DFT results

| Crystal | Space group | Theory | Result |
|---|---|---|---|
| Se2Br | C2/m | r²SCAN+rVV10 | volume of the unit cell (Z = 4) 333.5 Å³ |
| NbWCdKO6 | F-43m | TPSS | volume of the unit cell 511.8 Å³; number of formula units Z 4; volume per atom 12.79 Å³ |
| PuMn3Cs2F12 | C2/m | r²SCAN+U | volume of the unit cell (36 atoms) 654.1 Å³ |
| Ga2NbZr3N2 | P3m1 | r²SCAN+SOC | volume of the unit cell 124.7 Å³; number of formula units Z 1 |
| SbI3 (antimony triiodide) | C2/m | r²SCAN+rVV10 | volume of the unit cell 670.7 Å³; number of atoms in the cell 16 |
| Al4Co4Dy3 | I-43m | GGA-PBE | volume of the unit cell (22 atoms) 387.4 Å³; volume per atom 17.61 Å³ |
| Sn2NiAu | P-31m | GGA-PBEsol | volume of the unit cell 233.8 Å³; number of atoms in the cell 12 |
| SeO2 (selenium dioxide) | P41212 | GGA-PBEsol | volume of the unit cell 168.1 Å³; number of formula units Z 4 |
| TiGeO4 | Cmmm | RPBE | volume of the unit cell (Z = 2) 126.0 Å³ |
| Co2C (dicobalt carbide) | Pnnm | r²SCAN | volume of the unit cell (6 atoms) 53.26 Å³ |
| HfSnO4 | Cmmm | DFT-LDA | volume of the unit cell 144.0 Å³; number of formula units Z 2; volume per atom 12.00 Å³ |
| CuAl2-type In2Cu | - | PET-OMat-S (machine-learned potential) | volume of the unit cell 244.8 Å³; number of formula units Z 4 |
| SnTl2F2Br4 | C2/m | rev-vdW-DF2 | volume of the unit cell (Z = 2) 498.3 Å³ |
| Ga4B3Sb7 | R3m | PET-OMat-S (machine-learned potential) | volume of the unit cell (hexagonal axes) 1039 Å³; number of formula units Z 3 |
| Sc3MnC4 | Immm | r²SCAN | volume of the unit cell (16 atoms) 182.6 Å³ |
| Cd8S2Te3Se3 | P1 | GGA-PBEsol | volume of the unit cell 468.9 Å³; number of formula units Z 1 |
| CaBa3 | Fm-3m | HSE | volume of the unit cell 967.5 Å³; number of formula units Z 4 |
| ZnIn2Te4 (zinc indium telluride) | I-4 | r²SCANh | volume of the unit cell (14 atoms) 478.5 Å³ |
| CrBe4C3 | R-3m | r²SCAN | volume of the unit cell (hexagonal axes) 175.7 Å³; number of formula units Z 3 |
| Ti2ZrHfO8 | P2 | GGA-PBEsol | volume of the unit cell 152.5 Å³; number of formula units Z 1 |
| Ga2SrBaF10 | C2 | HSE | volume of the unit cell 466.4 Å³; number of atoms in the cell 28 |
| Ge | P43212 | HSE | volume of the unit cell (12 atoms) 248.6 Å³ |
| AuPdAgSiSe4 | Iba2 | rev-vdW-DF2 | volume of the unit cell (Z = 4) 767.7 Å³ |
| Fe8Tb6Mg15Ge | Fm-3m | GGA-PBE | volume of the unit cell 2458 Å³; number of atoms in the cell 120 |